First-principles data

When As1 B1 Ga1 Sb1 (R3m, #160) is calculated with PBE, the harmonic mean of the directional hole effective masses is 0.133 mₑ.
We ran PBE+D3(BJ) on F3 H5 Mg4 (Imm2, #44) and found that its harmonic mean of the directional hole effective masses is 1.323 mₑ and its E$_{mix}$ (ref. MgF$_2$ and MgH$_2$, both P42/mnm) is 25.88 meV atom⁻¹.
When cubic SrF2 (Fm-3m) is calculated with PBEsol, the harmonic mean of the directional hole effective masses is 2.114 mₑ.
When In2 N4 Sc1 Y1 (P4mm, #99) is calculated with mBJ, the harmonic mean of the directional hole effective masses is 0.807 mₑ.
When cubic CdTe is calculated with LDA, the harmonic mean of the directional hole effective masses is 0.124 mₑ. Experiment gives it a hole mass of 0.63 m_e (zincblende, 300 K).
We ran r2SCAN on Ga1 Li1 O4 Si1 (C2/m, #12) (remark: doubtful) and found that its harmonic mean of the directional hole effective masses is 1.762 mₑ.
When ordered Sc$_{0.5}$Ga$_{0.5}$N (P3m1, #156) (same cell size and shape as ScInN$_2$) is calculated with r²SCAN+SOC (remark: doubtful), the harmonic mean of the directional hole effective masses is 0.522 mₑ.
When O6 Rb1 Sc1 Ti2 (I$\bar{4}$2m, #121) (under 2.5 GPa) is calculated with r2SCAN, the harmonic mean of the directional hole effective masses is 1.107 mₑ.
We ran PBEsol on Sr2ZrSnO6 (P4/m) and found that its harmonic mean of the directional hole effective masses is 1.125 mₑ.
When CsCl-type CsH (Pm-3m) is calculated with revPBE, the harmonic mean of the directional hole effective masses is 0.539 mₑ.
When ordered Na$_{0.75}$Li$_{1.25}$O (P$\bar{4}$3m, #215) is calculated with PBEsol (remark: doubtful), the harmonic mean of the directional hole effective masses is 1.566 mₑ.
When zinc-blende SnC is calculated with LDA (VWN), the harmonic mean of the directional hole effective masses is 0.183 mₑ.
We ran PBEsol on Al1 B2 N2 P1 (I$\bar{4}$m2, #119) and found that its harmonic mean of the directional hole effective masses is 0.371 mₑ.
When cristobalite-type BPO4 (I-4) (at 4.5 GPa) is calculated with PBEsol (remark: doubtful), the harmonic mean of the directional hole effective masses is 2.121 mₑ.
We ran PBE on Br1 Cs1 (Pm$\bar{3}$m, #221) (same cell size and shape as CsI) and found that its harmonic mean of the directional hole effective masses is 1.874 mₑ.
We ran LAK on ScInN2 (P4/mmm) (remark: doubtful) and found that its harmonic mean of the directional hole effective masses is 0.557 mₑ.